Calculated properties

At the r2SCAN level, Y5AlGe2 (yttrium aluminum germanide) [I4/mcm, #140] shows an electron population outside the atomic regions per formula unit of 0.14. According to r2SCAN, LaPt2Si3 (lanthanum platinum silicide) [I4/mmm, #139] has a R at λ = 450 nm of 46 %, a R at λ = 550 nm of 42 %, a R at λ = 633 nm of 42 % and a R at λ = 650 nm of 42 %. According to r2SCAN, intermetallic Ta6V7 [R-3m, #166] has a compression modulus of 208 GPa. At the r2SCAN+rVV10 with HSE06 band edges level, cubic ZnRh2O4(111) covered by trigonal SrMg2N2(0001) shows a valence band offset E_v(film) − E_v(substrate) of 1.61 eV and a conduction band offset E_c(film) − E_c(substrate) of 1.62 eV. According to r2SCAN+U, Sr3CoO5 (strontium cobalt oxide) [I4/mcm, #140] has an energy above hull (E_hull) of 19 meV/atom and a ρ of 5.06 g/cm3. At the r2SCAN level, the (110) surface plane of Sc7As3 (scandium arsenide) [I4/mcm, #140] (remark: on the Sc side of (110), next to Sc) shows a dissociation barrier of adsorbed H2 (r2SCAN) of 0.07 eV, a r2SCAN dissociative adsorption energy of H2 (adjacent fragments) of -1.62 eV and a r2SCAN transition-state energy for H2 dissociation of -0.17 eV. According to PBEsol, Ta2VC2 (tantalum vanadium carbide) [R-3m, #166] has a compression modulus of 275 GPa. According to r2SCAN, NbMnP [Pnma] has a percent change in lattice parameter a per 1% change in volume of 0.29, a percentage b-axis strain at 1% volumetric strain of 0.27 and a Δc/c (%) per 1% ΔV/V of 0.44. At the r2SCAN+rVV10 with HSE06 band edges level, a vacant cesium site in CsGaSe3 (cesium gallium selenide) [P21/c, #14] (remark: further charges may be stable) shows a zero-phonon energy for electron capture at a centre of charge 0 of 2.08 eV, a reorganisation energy λ for electron capture by a centre of charge 0 of 0.62 eV, an average phonon energy ⟨ħω⟩ for electron trapping at a defect of charge 0 of 18 meV, a Huang–Rhys factor (lower bound) for electron capture in the 0 charge state of 34.7, a classical barrier for electron capture by multiphonon emission at a center of charge 0 of 0.86 eV and an E_em (radiative e⁻ capture, initial charge 0) of 1.46 eV. At the r2SCAN level, Ti2CN [P4/mmm, #123] shows a TCR at 300 K of 0.48 % per K, a 77 K resistivity of 0.89 μΩ-cm, a ρ_wire (8 nm, 300 K, best of three axes) of 19 μΩ-cm, a current-weighted electron mean free path at 300 K of 6.7 nm, a τ_Drude (300 K) of 9.0 fs and a κ_e (Wiedemann–Franz, 300 K) of 48 W/m-K. According to r2SCAN, intermetallic Co4AgGa5 [P4/mmm, #123] has a free-carrier plasma energy without interband screening of 4.39 eV, a smallest principal Drude plasma energy ħω_p of 2.86 eV, a first (lowest) plasmon energy of 16.44 eV, a −ε′/ε″ (633 nm) of 0.03, a solar energy absorption of an opaque layer of 45 % and a visible light transmittance of a 10 nm film of 30 %. According to HSE06, Ba2MgTeO6 [Fm-3m, #225] has a calculated bandgap of 3.94 eV. According to r2SCAN, the (11-20) surface of Mo2Fe3Si [P63/mmc] (remark: on (11−20), with the saddle 0.09 eV below the gas) has a r2SCAN E_act for surface dissociation of NH3 (gas-phase initial state) of 0.00 eV. According to PBEsol, PbTa2O6 (lead tantalum oxide) [C2/m, #12] has a m_e* of 0.95 m₀. According to r2SCAN with HSE06 band edges, iron in an interstitial position in rhombohedral YOF (remark: further charges may be stable) has a (+1/0) level relative to the valence band maximum of 5.45 eV and a (+1/0) level's depth below the conduction band minimum of 1.19 eV. According to PBEsol+D3(BJ), Li2CdPbO4 (lithium cadmium lead oxide) [Imma, #74] (Imma ordering, 62% unlike pairs) has a density of states within about 0.4 eV of the Fermi energy of 0.391 states/eV per atom.